{"compound": "BaMg9Rh2", "space_group": "I41/amd, No. 141", "method": "DFT-r2SCAN", "unit cell volume [Å³]": 1069, "number of formula units Z": 4}
{"compound": "Th3CTe", "space_group": "Cmcm, No. 63", "method": "DFT-r2SCAN", "volume of the conventional unit cell [Å³]": 535.4, "number of atoms in the cell": 20}